Computed values

| crystal | space group | system | method | electron effective mass m* [mₑ] |
|---|---|---|---|---|
| Sr<sub>2</sub>RhF<sub>7</sub> | P2<sub>1</sub>/c, monoclinic | - | r²SCAN | 8.80 |
| Al<sub>11</sub>O<sub>15</sub>N | P1, triclinic | - | r²SCAN | 0.40 |
| AlGaTeSSe | Pc | 2 + 2 superlattice | PBEsol | 0.62 |
| Rb4NaPu3O12 | Im-3m, No. 229 | - | r²SCAN | 2.50 |